Computed values

TlHgICl2 (P21/m)
functional: r2SCAN+rVV10
volume per atom: 30.6 A^3/atom

wurtzite AlN (P63mc), Be on Al's site next to C on N's site
functional: DFT-r2SCAN
E_b for Be_Al^0 + C_N^0 → (Be_Al–C_N)^0 (positive = bound): 1.02 eV
E_b for Be_Al^-1 + C_N^0 → (Be_Al–C_N)^-1 (positive = bound): 0.36 eV
E_b for Be_Al^-1 + C_N^-1 → (Be_Al–C_N)^-2 (positive = bound): -0.82 eV

Ca2ZnPN (#11), electron carriers
functional: r2SCAN + spin-orbit coupling
remark: The undoped crystal's own electrons and holes change the coefficient by 10 μV/K or more up to 10¹⁸ per cm³ at 900 K, and the second set's often at heavier doping and lower temperature too. Those values hang on the gap, and on giving electrons and holes the same relaxation time. r2SCAN usually makes a gap too narrow. HSE06 gives these bands a gap of 1.69 eV
Seebeck coefficient at 900 K and a carrier concentration of 1e+18 cm⁻³: -676 uV/K
Seebeck coefficient at 900 K and a carrier concentration of 1e+19 cm⁻³: -557 uV/K
Seebeck coefficient at 900 K and a carrier concentration of 1e+20 cm⁻³: -361 uV/K
Seebeck coefficient at 900 K and a carrier concentration of 1e+21 cm⁻³: -170 uV/K

Hf2Ti2N3 (#12)
functional: DFT-r2SCAN
bulk modulus K: 232 GPa

Sc3Co2C3(110) surface (#139), slab: large
functional: DFT-r2SCAN
E_ads of H2O (r2SCAN): -0.99 eV
E_ads of NH3 (r2SCAN): -1.00 eV
r2SCAN adsorption energy difference (H2O minus NH3): 0.010 eV

Ba2OsBiO6 (#148), pressurized to 3 GPa
functional: HISS
remark: not the ground state; without LO-TO splitting
highest optical phonon frequency at Γ: 810 cm-1

rhombohedral PtCoO2 (01-12) with a cubic Li (110) overlayer
functional: r2SCAN+rVV10
work of separation W_sep: 2.61 J/m2
shortest interatomic distance across the interface: 1.92 Å
work function of Li minus that of PtCoO2: -1.85 eV

Ba3PtO4 (#139)
functional: DFT-r2SCAN
position of the strongest infrared absorption band: 488 cm-1
integrated intensity of the strongest infrared absorption band: 3650 km/mol
IR intensity summed over all modes: 5417 km/mol
highest infrared-active longitudinal optical mode frequency: 609 cm-1

TiCoNi (#74)
functional: vdW-DF-cx
magnetic moment: 0.11 μB per atom

tetragonal ThOS (001) with a cubic MgAl2O4 (100) overlayer
functional: r2SCAN+rVV10
shortest interatomic distance across the interface: 2.25 Å

TiVN2 (P63/mmc)
functional: PBEsol+DMFT at 600 K
share of the density of states projected onto magnetic ions at the poorer gap edge in dynamical mean-field theory (0 if there is no gap or a wide band sets it): 0.00 %

YGaSi (Imma)
functional: DFT-r2SCAN
elastic tensor component C11: 121 GPa
elastic tensor component C12: 46.2 GPa
elastic tensor component C13: 61.9 GPa
elastic tensor component C22: 168 GPa
elastic tensor component C23: 52.7 GPa
elastic tensor component C33: 218 GPa

Sc12Pd6Bi (#204)
functional: DFT-r2SCAN
main component V_zz of the EFG tensor at Sc: -2.00 ×10²¹ V/m²
asymmetry parameter η of the Sc EFG tensor: 0.66
unsigned quadrupole coupling constant (QCC) of Sc: 10.6 MHz
max. NQR freq. (Sc): 2.17 MHz
main component V_zz of the EFG tensor at Pd: -18.9 ×10²¹ V/m²
asymmetry parameter η of the Pd EFG tensor: 0.83

CaHfSiO5 (#15), p-type conduction
functional: r2SCAN + spin-orbit coupling
Seebeck coefficient at 900 K and a carrier concentration of 1e+18 cm⁻³: 804 uV/K
Seebeck coefficient at 900 K and a carrier concentration of 1e+19 cm⁻³: 606 uV/K
Seebeck coefficient at 900 K and a carrier concentration of 1e+20 cm⁻³: 407 uV/K
Seebeck coefficient at 900 K and a carrier concentration of 1e+21 cm⁻³: 210 uV/K

LiBaB3S6 (#9)
functional: DFT-r2SCAN
one-dimensional rms displacement of Li atoms at 298 K: 0.169 Å
one-dimensional rms displacement of Ba atoms at 298 K: 0.140 Å
one-dimensional rms displacement of B atoms at 298 K: 0.135 Å
one-dimensional rms displacement of S atoms at 298 K: 0.158 Å

Rb2UI5Cl (#107)
functional: DFT-HSE06
calculated lowest direct bandgap: 2.67 eV

K2Co(SeO4)2·6H2O (#14)
functional: r2SCAN+U
unsigned quadrupole coupling constant (QCC) of Co: 104 MHz
max. NQR freq. (Co): 21.0 MHz
main component V_zz of the EFG tensor at Se: -1.74 ×10²¹ V/m²
asymmetry parameter η of the Se EFG tensor: 0.58

TlAgFe2Cl8 (#148)
functional: r2SCAN+U+rVV10
mean atoms-in-molecules (AIM) charge on Tl: 0.82 e
mean atoms-in-molecules (AIM) charge on Ag: 0.69 e
mean atoms-in-molecules (AIM) charge on Fe: 1.59 e
mean atoms-in-molecules (AIM) charge on Cl: -0.59 e

Fm-3m SrF2(110) on Pmc21 ScAlN2(010) [wurtzite (10-10)]
functional: r2SCAN+rVV10
work of separation W_sep: 1.17 J/m2
shortest interatomic distance across the interface: 2.11 Å
interfacial dipole energy: -0.31 eV

ZrCo2Al5 (#139)
functional: DFT-r2SCAN
Zr 4d contribution to N(E_F) in states per eV per Zr atom: 0.81
Co 3d contribution to N(E_F) in states per eV per Co atom: 0.67
Al 3p contribution to N(E_F) in states per eV per Al atom: 0.15

TiTaCu2Si4 (#99)
functional: DFT-r2SCAN
reflectivity (450 nm): 50 %
reflectivity (550 nm): 51 %
reflectivity (633 nm): 58 %
reflectivity (650 nm): 59 %

Sc4Mg3Ni (#123)
functional: DFT-r2SCAN
d_NN(Sc–Ni): 2.73 Å
d_NN(Sc–Mg): 3.18 Å

indium orthoniobate (#13)
functional: vdW-DF2
calculated smallest direct gap: 3.368 eV

Sc5SiSe5 (C2/m)
functional: DFT-r2SCAN
average Bader volume of Sc: 11.1 Å3
average Bader volume of Si: 30.2 Å3
average Bader volume of Se: 31.3 Å3

K2NiIO6 (#12)
functional: DFT-HSE06
calculated lowest direct bandgap: 2.81 eV
calculated E_g^SOC: 2.76 eV

Cs2SnTeSe2 (C2/m)
functional: r2SCAN+rVV10
mean atoms-in-molecules (AIM) charge on Cs: 0.80 e
mean atoms-in-molecules (AIM) charge on Sn: 1.13 e
mean atoms-in-molecules (AIM) charge on Te: -0.86 e
mean atoms-in-molecules (AIM) charge on Se: -0.93 e

K2FeS2F (#164)
functional: DFT-HSE06
calculated lowest direct bandgap: 2.02 eV

C4H8N2O2Se (P-1), -3% uniaxial strain along [010]
functional: r2SCAN+rVV10
remark: doubtful
effective mass of electrons: 3.79 m_0

BiGa2Al(BO3)4 (#5)
functional: DFT-HSE06
calculated band gap: 5.42 eV

α-ruthenium tetraphosphide
functional: DFT-r2SCAN
shortest P–P distance: 2.18 Å
d_NN(Ru–P): 2.37 Å

Sc4Ge2N (#139)
functional: DFT-r2SCAN
logarithmic derivative of the magnetic moment with respect to volume: 1.79
bulk modulus under hydrostatic loading: 105 GPa

BaSrBiSbO6 (#146)
functional: DFT-r2SCAN
remark: signs depend on the cell's orientation
second-order nonlinear coefficient d33: 2.11 pm/V
second-order nonlinear coefficient d31: 1.67 pm/V
second-order nonlinear coefficient d22: 1.14 pm/V
second-order nonlinear coefficient d11: 0.25 pm/V